r²SCAN run on La3Y2Si5 (Cmcm, #63) (remark: the magnetic order is undecided) finished: net magnetisation = 0.76 μB per formula unit
r²SCAN+U run on Mg5V3O8 (Cmcm, #63) finished: net magnetisation = 0.00 μB per formula unit
GGA-PBEsol run on RuCoNi (C2/m, #12) (remark: doubtful: two programs disagree under PBEsol; another spin order may be lower) finished: net magnetisation = 1.71 μB per formula unit
r²SCAN run on InMnSn (P4/nmm, #129) (remark: other calculations of this phase find no net moment) finished: net magnetisation = 3.75 μB per formula unit